Simulation summary

r²SCAN run on CHfNTi in No. 119 finished: conventional cell volume = 176.7 Å³, number of formula units Z = 4
GGA-PBEsol run on B19 TiPt in Pmma finished: conventional cell volume (Z = 2) = 60.37 Å³, volume per atom = 15.09 Å³
r²SCAN run on Ge₆Os₇Sc₄ in No. 229 finished: conventional cell volume = 537.9 Å³, number of formula units Z = 2, volume per atom = 15.82 Å³
r2SCAN+rVV10 run on Os₂Si₃ in No. 116 finished: conventional cell volume (Z = 4) = 279.0 Å³
OFR2 run on TlYS2 in R3m finished: conventional cell volume (hexagonal axes) = 305.2 Å³, number of formula units Z = 3
r²SCAN run on Cu₅S₄Sc in No. 12 finished: conventional cell volume (20 atoms) = 321.8 Å³, volume per atom = 16.09 Å³
r2SCAN+rVV10 run on AgBr₆I₂Li in No. 2 finished: conventional cell volume (Z = 1) = 307.9 Å³, volume per atom = 30.79 Å³
GGA-PBEsol run on ordered Hf₀.₂₅Zr₀.₇₅H₂ in No. 139 finished: conventional cell volume = 211.3 Å³, number of atoms in the cell = 24, volume per atom = 8.803 Å³
HSE06+D3 run on Bi₂MgS₄ in No. 166 finished: conventional cell volume (hexagonal axes) = 473.6 Å³, number of atoms in the cell = 21
r²SCAN run on AgCd₃ in No. 194 finished: conventional cell volume (Z = 2) = 158.6 Å³, volume per atom = 19.82 Å³
GGA-PBEsol run on OsPTi in No. 189 finished: conventional cell volume = 123.2 Å³, number of formula units Z = 3, volume per atom = 13.68 Å³
PET-OMAD-S (machine-learned potential) run on ordered Ga₀.₇₅Al₀.₂₅N in No. 8 finished: conventional cell volume (16 atoms) = 178.5 Å³
DFT-LDA run on AgAl₆Cu in No. 225 finished: conventional cell volume (Z = 4) = 485.2 Å³, volume per atom = 15.16 Å³
PET-MAD-S 1.6+D3(BJ) (machine-learned potential) run on Ca4Zn3HgAs4 in P1 finished: conventional cell volume (12 atoms) = 275.1 Å³
PET-OMAD-S (machine-learned potential) run on D023-ZrGa3 in I4/mmm finished: conventional cell volume (16 atoms) = 267.6 Å³
GGA-PBEsol run on Zr2GeSiO8 in I-4 finished: conventional cell volume = 242.3 Å³, number of formula units Z = 2